Formula, Symmetry, Theory, Result
TaWSSe3, Cm, r2SCAN+D3(BJ), lattice constant a 26.28 Å; lattice constant b 3.340 Å; lattice constant c 5.793 Å
Sc2IrCoGa4, Amm2, r²SCAN, lattice constant a 6.591 Å; lattice constant b 4.086 Å; lattice constant c 9.546 Å; density 8.008 g/cm³; mean distance to the nearest neighbour 2.518 Å; shortest distance from Ir to its first shell of neighbours 2.533 Å